Simulation summary

Formula	Space group	Theory	Average interband dielectric loss factor ε″ over the 800–2500 nm band
Ca2Co2RhIr2B4	Fmmm	r2SCAN	29
MgZrRh₂	#123	r2SCAN	42
La₂SnAs₄	#115	r2SCAN+rVV10	30
Eu₃Ga₈	#71	r2SCAN	30
HfAgIn₂	#123	r2SCAN	25
Sc₃Ir	#71	r2SCAN	24
CoRuS₂	#115	r2SCAN+rVV10	11
ReTc₂N	#187	r2SCAN	21
HfZr₂InB	#123	r2SCAN	5.7
Hf₂ZnSb₃	#115	r2SCAN	26
Mg₃AuBi	#11	r2SCAN	28
NpCr2Si2C	P4/mmm	r2SCAN	27